Calculated properties

* ordered Hf0.5Ti1.5P (space group I4mm, No. 107): r²SCAN energy above hull (E_hull) 30 meV atom⁻¹, cohesive energy of the solid 5.69 eV/atom, density of states at the Fermi level 0.47 per eV per atom, bare electronic specific heat coefficient γ 3.30 mJ/(mol K²), crystallographic density Dx 6.91 g/cm3, energy of formation including the spin-orbit interaction -1.160 eV/atom
* CuCo2Sn2 (space group Pmma), +1.6% biaxial strain in the (100) plane: PBEsol+DMFT coefficient of the T-linear term in the electronic heat capacity 15.140 mJ/(mol K²)
* InSn2Se3 (space group Immm, No. 71): r2SCAN+rVV10 energy above hull (E_hull) 76 meV atom⁻¹, cohesive energy of the solid 3.41 eV/atom, density of states at the Fermi level 0.23 per eV per atom, bare electronic specific heat coefficient γ 3.30 mJ/(mol K²), crystallographic density Dx 6.23 g/cm3, energy of formation including the spin-orbit interaction -0.452 eV/atom
* Mg6CuIn2 (space group P-62m, No. 189): r²SCAN energy above hull (E_hull) 5 meV atom⁻¹, cohesive energy of the solid 2.22 eV/atom, density of states at the Fermi level 0.38 per eV per atom, bare electronic specific heat coefficient γ 8.10 mJ/(mol K²), crystallographic density Dx 3.87 g/cm3
* Y4SnSb2Se (space group P2/m): r2SCAN+rVV10 energy above hull (E_hull) 21 meV atom⁻¹, cohesive energy of the solid 5.08 eV/atom, density of states at the Fermi level 0.15 per eV per atom, bare electronic specific heat coefficient γ 2.72 mJ/(mol K²), crystallographic density Dx 5.85 g/cm3, energy of formation including the spin-orbit interaction -1.440 eV/atom
* Ti3Te4 (space group R-3, No. 148): PBEsol+DMFT coefficient of the T-linear term in the electronic heat capacity 19.292 mJ/(mol K²)
* Cu3AuGe (space group Cmcm, No. 63): r²SCAN energy above hull (E_hull) 89 meV atom⁻¹, cohesive energy of the solid 3.74 eV/atom, density of states at the Fermi level 0.27 per eV per atom, bare electronic specific heat coefficient γ 3.15 mJ/(mol K²), crystallographic density Dx 11.09 g/cm3, energy of formation including the spin-orbit interaction 0.050 eV/atom
* Mn4CoAl5 (space group P4/mmm): r²SCAN energy above hull (E_hull) 9 meV atom⁻¹, cohesive energy of the solid 3.92 eV/atom, density of states at the Fermi level 0.36 per eV per atom, bare electronic specific heat coefficient γ 8.5 mJ/(mol K²), crystallographic density Dx 5.14 g/cm3
* Pt3GaO8 (space group R-3m, No. 166): r2SCAN+rVV10 CV,m at 50 K 34 J/(mol K), CV,m at 100 K 76 J/(mol K), CV,m at 200 K 161 J/(mol K), CV,m at 298 K 216 J/(mol K), CV,m at 600 K 274 J/(mol K), CV,m at 1000 K 289 J/(mol K)
* Hf2NbFe8Al (space group R3m): r²SCAN energy above hull (E_hull) 31 meV atom⁻¹, cohesive energy of the solid 5.19 eV/atom, density of states at the Fermi level 0.55 per eV per atom, bare electronic specific heat coefficient γ 15.6 mJ/(mol K²), crystallographic density Dx 9.29 g/cm3, energy of formation including the spin-orbit interaction -0.186 eV/atom
* La3Pd4Sb4 (space group Immm, No. 71): r²SCAN energy above hull (E_hull) 39 meV atom⁻¹, cohesive energy of the solid 4.58 eV/atom, density of states at the Fermi level 0.37 per eV per atom, bare electronic specific heat coefficient γ 9.6 mJ/(mol K²), crystallographic density Dx 8.14 g/cm3, energy of formation including the spin-orbit interaction -1.083 eV/atom
* Sc2Ni4GaSi3 (space group P-4m2, No. 115): r²SCAN energy above hull (E_hull) 22 meV atom⁻¹, cohesive energy of the solid 5.10 eV/atom, density of states at the Fermi level 0.56 per eV per atom, bare electronic specific heat coefficient γ 13.2 mJ/(mol K²), crystallographic density Dx 5.71 g/cm3
* La4IrPtSe2 (space group P2/m, No. 10): r2SCAN+rVV10 energy above hull (E_hull) 43 meV atom⁻¹, cohesive energy of the solid 6.10 eV/atom, density of states at the Fermi level 0.70 per eV per atom, bare electronic specific heat coefficient γ 13.20 mJ/(mol K²), crystallographic density Dx 8.21 g/cm3, energy of formation including the spin-orbit interaction -1.577 eV/atom
* TiVO4 (space group Pmma, No. 51): PBEsol+DMFT coefficient of the T-linear term in the electronic heat capacity 107.64 mJ/(mol K²)
* CrNbO4 (space group P-1, No. 2): a learned potential, harmonic, at constant volume, without any electrons' part, on a structure that the potential relaxed and DFT didn't harmonic heat capacity at 298 K by a learned potential 108.0 J/(mol K)
* TaNb2CN2 (space group Cm): PBEsol+DMFT coefficient of the T-linear term in the electronic heat capacity 6.348 mJ/(mol K²)
* Sc2CuSb4 (space group P-4m2, No. 115): r²SCAN energy above hull (E_hull) 71 meV atom⁻¹, cohesive energy of the solid 3.73 eV/atom, density of states at the Fermi level 0.37 per eV per atom, bare electronic specific heat coefficient γ 6.16 mJ/(mol K²), crystallographic density Dx 6.57 g/cm3, energy of formation including the spin-orbit interaction -0.570 eV/atom
* Zr4C2As (space group Cmcm, No. 63): r²SCAN energy above hull (E_hull) 42 meV atom⁻¹, cohesive energy of the solid 6.88 eV/atom, density of states at the Fermi level 0.29 per eV per atom, bare electronic specific heat coefficient γ 4.76 mJ/(mol K²), crystallographic density Dx 6.76 g/cm3
* Cu2VTeS3 (space group Cm): PBEsol+DMFT coefficient of the T-linear term in the electronic heat capacity 11.655 mJ/(mol K²)
* Ba2Zn2Sn3 (space group Cmcm, No. 63): r²SCAN energy above hull (E_hull) 94 meV atom⁻¹, cohesive energy of the solid 2.90 eV/atom, density of states at the Fermi level 0.36 per eV per atom, bare electronic specific heat coefficient γ 5.88 mJ/(mol K²), crystallographic density Dx 6.15 g/cm3, energy of formation including the spin-orbit interaction -0.501 eV/atom
* Co2Pt2Ni3 (space group R-3m, No. 166), uniaxial ε_[1-100] = -3.6%, ε⊥ = 0: PBEsol+DMFT coefficient of the T-linear term in the electronic heat capacity 115.50 mJ/(mol K²)
* Rh5Co (space group P4/mmm, No. 123), 3 GPa: PBEsol+DMFT coefficient of the T-linear term in the electronic heat capacity 35.370 mJ/(mol K²)
* glassy SiCO (atomic ratio Si:C:O = 71:23:6, ρ = 2.424 g/cm³): r2SCAN+rVV10 (remark: a learned potential made the glass) phonon entropy at 300 K 1.88 k_B per atom, zero-point energy 79.2 meV atom⁻¹
* Au5CoNi2 (space group I4/mmm), on the lattice of Ir5CoNi2: PBEsol+DMFT coefficient of the T-linear term in the electronic heat capacity 99.12 mJ/(mol K²)